DFT results

Within r2SCAN+D4, TeOF2 in Pca21 is found to have a net magnetic moment of 0.00 μB/formula unit.

Within DFT-PBEsol, IrRh2Fe3Pd2 in Fmmm (remark: another spin order may be lower) is found to have a net magnetic moment of 10.35 μB/formula unit.

Within DFT-r2SCAN, SrBi2Ta2O9 in I4/mmm is found to have a net magnetic moment of 0.00 μB/formula unit.

barium digermanate in #55 was studied in DFT-HSE06, where its net magnetic moment equals 0.00 μB/formula unit.

Within DFT-PBEsol, MgSm₃Y₂ in #123 (remark: another spin order may be lower) is found to have a net magnetic moment of 19.78 μB/formula unit.

Within DFT-PBEsol, Li₄CoCuIn₂ in #160 is found to have a net magnetic moment of 0.28 μB/formula unit.

Within r2SCAN+D4, PSe in #60 is found to have a net magnetic moment of 0.00 μB/formula unit.

HfV₃O₈ in #115 was studied in PW91 (remark: another spin order may be lower), where its net magnetic moment equals 3.0 μB/formula unit.